Ag$_{3}$AsO$_{3}$ (R3c) by MACE-MPA-0 (machine-learned potential) => unit cell volume (hexagonal axes, 42 atoms) 617.3 Å³
Cd3In2GeO8 (Cm) by PBEsol => unit cell volume 380.1 Å³, number of atoms in the cell 28
CuAu$_{2}$Zn (I$\bar{4}$m2) by r2SCAN+rVV10 => unit cell volume 120.1 Å³, number of formula units Z 2, volume per atom 15.01 Å³
In$_{3}$P$_{4}$H$_{3}$ (P6$_{3}$mc) by HSE06 => unit cell volume 422.8 Å³, number of formula units Z 2
Sr$_{3}$Fe$_{2}$O$_{5}$Br$_{2}$ (I4/mmm) by PBE+D3(BJ) => unit cell volume (24 atoms) 393.6 Å³, volume per atom 16.40 Å³
ZnV$_{2}$O$_{6}$ (C2/c) by r2SCAN+U => unit cell volume (36 atoms) 482.4 Å³, volume per atom 13.40 Å³
Ba4CrSn3O12 (Im-3m) by r2SCAN+U => unit cell volume (40 atoms) 543.6 Å³
GaP by PBEsol => unit cell volume 160.8 Å³, number of formula units Z 4, volume per atom 20.09 Å³